Calculated properties

1. cubic GeTe (Fm-3m): PBE0 (remark: doubtful) calculated Eg 1.07 eV; vs observed: GeTe (R3m): optical gap 0.8 eV (crystalline, approximate absorption edge, probably Burstein-shifted above the true gap)
2. HgSnS (mercury tin sulfide) (P3m1): DFT-r2SCAN (remark: doubtful) unit-cell parameter c 5.679 Å
3. HfTiO₄ (hafnium titanium oxide) (P2₁/m): HSE06+BSE binding energy Eb of the lowest-energy direct exciton 0.585 eV, lowest bright exciton energy 3.928 eV, n(589 nm) with excitonic effects 2.450; vs observed: HfTiO4 (orthorhombic, Pbcn): refractive index 2.08 (film, at 550 nm, as deposited, XPS Hf:Ti 0.48:0.52)
4. Mo₃FeNi₂C (molybdenum iron nickel carbide) (Fd-3m): DFT-r2SCAN formation energy from the elements -0.06 eV per atom
5. CrNb6O4 (I4mm), element: O: DFT-r2SCAN binding energy Eb of the least strongly bound oxygen atom 5.71 eV, decrease in cell volume on removing the least strongly bound O atom -0.2 Å3, ΔM_tot of the cell on removal of one O atom 0.02 μ_B
6. cubic Ca (111) on cubic RuSi (100): r2SCAN+rVV10 shortest interatomic distance across the interface 2.67 Å, interface dipole -1.56 eV
7. Fe3Co (P4/nmm): DFT-r2SCAN per-atom electron population of the occupied Fe(3d) states 6.8, occupied Fe 3d band center relative to the Fermi level -2.50 eV, per-atom electron population of the occupied Co(3d) states 7.7, occupied Co 3d band center relative to the Fermi level -3.01 eV
8. Y₂HgO₄ (yttrium mercury oxide) (Fd-3m): r2SCANh ε_inf 4.26, lowest zone-center optical phonon frequency 64 cm-1, ω_max(Γ) with LO–TO splitting 560 cm-1
9. Hf2ZrSe4Te2 (Cm): HSE06+D3(BJ) calculated direct band gap 0.629 eV
10. ScCu5Sn2 (P4/mmm): DFT-r2SCAN DOS(EF) (with SOC) 0.32 per eV per atom
11. Al₂Se₃ (aluminum selenide) (Cc), silicon on the aluminum site, 4a (0.16, 0.4, 0.49): r2SCAN with HSE06 band edges (1+/1−) charge transition level above the VBM 1.69 eV, (1+/1−) charge transition level below the CBM 1.21 eV
12. CuSbAs₂ (I-42d): DFT-r2SCAN volume 24.2 Å3/atom
13. Pt-Zn-In compound Pt₆ZnIn (P4/mmm): DFT-r2SCAN formation energy from the elements -0.39 eV per atom
14. TlBa₂₄N₈F₂₃ (Cm): r2SCANh (remark: the magnetic order is undecided) max. atomic moment 0.47 μ_B, saturation magnetic polarisation Js 0.02 T
15. ZnInAsTe (R3m): an optimally tuned hybrid with spin-orbit coupling calculated Eg 0.99 eV
16. C₄H₁₂Cl₄FeP (P6₃mc): r2SCAN+rVV10 electron DOS mass mde 14 m₀, NC (300 K) 1.3e+21 cm^-3, separation between the lowest conduction band and the next one of the same spin 0.00 eV, effective hole mass 5.4 m₀, density of states effective mass of holes 6.9 m₀, effective density of states at the valence band edge at 300 K 4.6e+20 cm^-3